DFT results

| Formula | Space group | System | Theory | Result |
|---|---|---|---|---|
| CuMn2O6 | P-31m | - | r2SCAN+U | computed band gap E_g of the nonmetallic spin channel 3.04 eV |
| Ti3TaMn4 | Fmmm | - | SevenNet-0 (machine-learned potential) | mean atomic volume 13.6 Å³ per atom |
| trigonal SrCa2O3 | P-3m1 | interstitial fluorine | r2SCAN, against HSE06's band edges | position of the defect's donor level below E_CBM 3.23 eV; acceptor ionisation energy (E_A − E_V) 1.78 eV; depth of the defect's deepest level from the nearer band edge 1.78 eV |
| LiHSe | Cc | -0.8% uniaxial strain along [001] | HSE06 | minimum optical phonon frequency ω_min at the Γ point (imaginary modes negative) 80.21 1/cm |